Computed values

According to r2SCAN, Pb4Cu4TeSSe4 (space group P-1, no. 2) has a volume of the conventional unit cell of 333.3 Å³ and a number of atoms in the cell of 14.
According to PBEsol, AlNbO4 (space group Pbcn, no. 60) has a volume of the conventional unit cell (24 atoms) of 240.5 Å³.
According to PET-MAD-S 1.6 (machine-learned potential), Fr2RbBiH2F4 (space group I4/mmm, no. 139) has a volume of the conventional unit cell of 484.2 Å³ and a number of atoms in the cell of 20.
According to HSE12s, MnPtCoAl (space group F-43m, no. 216) has a volume of the conventional unit cell of 226.8 Å³, a number of atoms in the cell of 16 and a volume per atom of 14.18 Å³.
At the r2SCAN level, Ca3Zn9Ge2 (space group Immm, no. 71) shows a volume of the conventional unit cell (Z = 2) of 516.3 Å³.
At the r2SCAN level, Li4Yb(BO3)2 (space group Pnnm) shows a volume of the conventional unit cell (Z = 2) of 260.3 Å³.
According to r2SCAN, Cs2Au2Bi (space group C2/c, no. 15) has a volume of the conventional unit cell (40 atoms) of 1626 Å³.
According to r2SCAN, Ba12Pd5In (space group Immm, no. 71) has a volume of the conventional unit cell of 1473 Å³, a number of atoms in the cell of 36 and a volume per atom of 40.92 Å³.
According to r2SCAN, TiHf2VO8 (space group C222, no. 21) has a volume of the conventional unit cell (Z = 2) of 301.2 Å³ and a volume per atom of 12.55 Å³.
According to PET-OMat-S+D3(BJ) (machine-learned potential), Co3IrSb4P4 (space group P1, no. 1) has a volume of the conventional unit cell (12 atoms) of 199.0 Å³ and a volume per atom of 16.59 Å³.
According to PBEsol, YNbSi (space group P4/nmm, no. 129) has a volume of the conventional unit cell of 121.1 Å³, a number of atoms in the cell of 6 and a volume per atom of 20.19 Å³.
At the PET-OMat-S (machine-learned potential) level, TaMo2 (space group Fmmm, no. 69) shows a volume of the conventional unit cell of 198.3 Å³, a number of atoms in the cell of 12 and a volume per atom of 16.53 Å³.
According to r2SCAN, LiAuBi (space group F-43m, no. 216) has a volume of the conventional unit cell of 278.8 Å³ and a number of formula units Z of 4.
According to r2SCAN-L, Mo2S3 (space group P2_1/m, no. 11) has a volume of the conventional unit cell of 168.4 Å³ and a number of atoms in the cell of 10.
According to PET-MAD-S 1.6 (machine-learned potential), Na2S3 (space group Cmc2_1, no. 36) has a volume of the conventional unit cell of 426.0 Å³ and a number of formula units Z of 4.
According to r2SCAN, EuAg2Zn3 (space group P6/mmm, no. 191) has a volume of the conventional unit cell (Z = 1) of 113.9 Å³.
According to PBEsol, MoRu (space group P-6m2, no. 187) has a volume of the conventional unit cell (Z = 1) of 28.62 Å³.
According to vdW-DF-cx, CuBiSF2 (space group Cmcm) (remark: doubtful: it relaxed to a cell whose proportions differ from the given one's by over 8%) has a volume of the conventional unit cell (Z = 4) of 342.2 Å³.
According to r2SCAN, Ni3In4Ga3 (space group Im-3m, no. 229) has a volume of the conventional unit cell (Z = 4) of 702.8 Å³.
According to r2SCAN+rVV10, Ga7BN8 (space group Cm, no. 8) has a volume of the conventional unit cell (Z = 2) of 337.0 Å³.
At the rVV10 level, ZrTi3S8 (space group P2/m, no. 10) shows a volume of the conventional unit cell (12 atoms) of 253.4 Å³ and a volume per atom of 21.11 Å³.
At the r2SCAN level, CaLuRu4Ge4 (space group P4/mmm, no. 123) shows a volume of the conventional unit cell (10 atoms) of 176.7 Å³.
According to GFN1-xTB (tight binding), TiS2 (space group P-3m1, no. 164) (remark: doubtful: it relaxed to a cell whose proportions differ from the given one's by over 8%) has a volume of the conventional unit cell of 51.95 Å³, a number of atoms in the cell of 3 and a volume per atom of 17.32 Å³.
At the r2SCAN0 level, Ba26YPO26 (space group Fm-3m, no. 225) shows a volume of the conventional unit cell (216 atoms) of 4547 Å³.
According to r2SCAN, AgZnAl14 (space group Amm2, no. 38) has a volume of the conventional unit cell of 511.7 Å³, a number of atoms in the cell of 32 and a volume per atom of 15.99 Å³.
According to r2SCAN, KBaTaS4 (space group I-4) has a volume of the conventional unit cell of 433.9 Å³, a number of formula units Z of 2 and a volume per atom of 30.99 Å³.
According to LDA, CuAsPCl (space group P3m1, no. 156) has a volume of the conventional unit cell (4 atoms) of 70.74 Å³ and a volume per atom of 17.68 Å³.
According to PET-OMAD-S (machine-learned potential), Ta3VC2N2 (space group P3m1, no. 156) has a volume of the conventional unit cell (8 atoms) of 83.35 Å³ and a volume per atom of 10.42 Å³.
At the PBE level, Mo5Si2P (space group I4/mcm, no. 140) shows a volume of the conventional unit cell of 456.0 Å³ and a number of atoms in the cell of 32.
At the r2SCAN+rVV10 level, BaYbS2 (space group R-3m, no. 166) shows a volume of the conventional unit cell (hexagonal axes, Z = 3) of 315.5 Å³ and a volume per atom of 26.29 Å³.
At the LDA level, SnGe2SiO8 (space group Cmm2) shows a volume of the conventional unit cell of 230.6 Å³, a number of atoms in the cell of 24 and a volume per atom of 9.608 Å³.
At the r2SCAN level, Nb6FeAl2 (space group P-62m, no. 189) shows a volume of the conventional unit cell of 151.7 Å³, a number of atoms in the cell of 9 and a volume per atom of 16.85 Å³.